DFT results

At the PBEsol level, AlV3Nb2 (R-3m) (+2.4% biaxial strain in the (11-20) plane, other dimensions held) shows a min. optical phonon freq. at Γ (imag. as negative) of 130.2 cm^-1.

At the PET-OMat-S (machine-learned potential) level, WNb2Si6 (C222) shows a min. optical phonon freq. at Γ (imag. as negative) of 145.4 cm^-1.

According to r2SCAN, CuNb2 (Fmmm) has a min. optical phonon freq. at Γ (imag. as negative) of 118.5 cm^-1.

At the HSE06+D3(BJ) level, 3R-tantalum disulfide (R3m) (-3% uniaxial strain along [0001]) shows a min. optical phonon freq. at Γ (imag. as negative) of 252.8 cm^-1.

At the LDA level, merenskyite (palladium ditelluride) (-2.25% uniaxial strain along [0001], other dimensions held) shows a min. optical phonon freq. at Γ (imag. as negative) of 86.26 cm^-1.

At the r2SCAN level, BiBaRb (P6_3/mmc) shows a min. optical phonon freq. at Γ (imag. as negative) of 50.51 cm^-1.

According to r2SCAN, NbBiBa2O6 (C2/m) has a min. optical phonon freq. at Γ (imag. as negative) of 41.06 cm^-1, an average high-frequency dielectric constant of 5.468 and a directionally averaged long-wavelength refractive index of 2.338.

At the MACE-MPA-0 (machine-learned potential) level, SnGe3Si6 (R3m) (+2.4% biaxial strain in the (0001) plane, other dimensions held) shows a min. optical phonon freq. at Γ (imag. as negative) of 51.17 cm^-1.

According to PBEsol, LaCaSi2 (Pmc2_1) has a min. optical phonon freq. at Γ (imag. as negative) of 86.92 cm^-1, an electron-phonon interaction constant lambda of 0.549 and an electron MFP at room temperature of 2.675 nm.

According to r2SCAN, ZnMoN2 (P63mc) (+3% biaxial strain in the (10-10) plane) has a min. optical phonon freq. at Γ (imag. as negative) of 58.06 cm^-1.

At the PBEsol level, CaCdF4 (I41/amd) (on the lattice of CaZnF4) shows a min. optical phonon freq. at Γ (imag. as negative) of 99.45 cm^-1, an average high-frequency dielectric constant of 2.605, a directionally averaged long-wavelength refractive index of 1.614 and a linear birefringence (e-ray index minus o-ray index) of 0.021.

According to r2SCAN, Ta2YLaO8 (P2) (-1.2% biaxial strain in the (001) plane) has a min. optical phonon freq. at Γ (imag. as negative) of 110.8 cm^-1, an average high-frequency dielectric constant of 4.347 and a directionally averaged long-wavelength refractive index of 2.085.